First-principles data

We ran r2SCAN on CaGdNi2Zn (space group Imm2, No. 44) and found that its Gd quadrupolar coupling constant C_Q (absolute value) is 380 MHz, its max. NQR freq. (Gd) is 195 MHz, its principal EFG component V_zz at the Ni site is 4.68 ×10²¹ V/m², its nickel electric field gradient (EFG) asymmetry parameter is 0.78, its Ni quadrupolar coupling constant C_Q (absolute value) is 18.3 MHz and its max. NQR freq. (Ni) is 10.0 MHz.
When Cr2Zn9Ga3 (space group P-3m1, No. 164) is calculated with r2SCAN, the Ga quadrupolar coupling constant C_Q (absolute value) is 39.6 MHz and the max. NQR freq. (Ga) is 20.0 MHz.
When LaPdGa3 (space group I-4m2) is calculated with r2SCAN, the Pd quadrupolar coupling constant C_Q (absolute value) is 53.0 MHz and the max. NQR freq. (Pd) is 15.9 MHz.
When BaBiS2F (space group P4/nmm) is calculated with r2SCAN+rVV10, the Bi quadrupolar coupling constant C_Q (absolute value) is 691 MHz, the max. NQR freq. (Bi) is 115 MHz, the principal EFG component V_zz at the F site is 1.20 ×10²¹ V/m² and the fluorine electric field gradient (EFG) asymmetry parameter is 0.00.
We ran r2SCAN on BaCu4Ga4 (space group I4/m) and found that its Cu quadrupolar coupling constant C_Q (absolute value) is 21.8 MHz, its max. NQR freq. (Cu) is 10.9 MHz, its principal EFG component V_zz at the Ga site is -4.25 ×10²¹ V/m², its gallium electric field gradient (EFG) asymmetry parameter is 0.37, its Ga quadrupolar coupling constant C_Q (absolute value) is 17.6 MHz and its max. NQR freq. (Ga) is 8.98 MHz.
We ran r2SCAN+U on Sr7CaCoFe7O24 (space group R3m, No. 160) and found that its Co quadrupolar coupling constant C_Q (absolute value) is 111 MHz and its max. NQR freq. (Co) is 23.9 MHz.
We ran r2SCAN on ZrV2B4 (space group Immm, No. 71) and found that its V quadrupolar coupling constant C_Q (absolute value) is 4.67 MHz and its max. NQR freq. (V) is 0.959 MHz.
When CrMn2Rh (space group P4/mmm) is calculated with r2SCAN, the Mn quadrupolar coupling constant C_Q (absolute value) is 30.0 MHz, the max. NQR freq. (Mn) is 8.46 MHz, the principal EFG component V_zz at the Rh site is 1.04 ×10²¹ V/m² and the rhodium electric field gradient (EFG) asymmetry parameter is 0.00.